We ran optB86b-vdW on L12 Pd3Pt ((001) biaxial strain, ε = -2%) and found that its lowest optical phonon at the zone centre (negative if imaginary) is 130.2 cm⁻¹.